Simulation summary

crystal  space group  theory  mean linear thermal expansion at 300 K by r2SCAN [10⁻⁶/K]  mean linear thermal expansion from 300 to 1000 K by r2SCAN [10⁻⁶/K]  mean Grüneisen parameter at 300 K by r2SCAN  thermal pressure coefficient at 300 K by r2SCAN [MPa/K]
Al2 Mg1 S4  #63  r2SCAN, quasi-harmonic to first order  7.2  8.2  0.42  0.64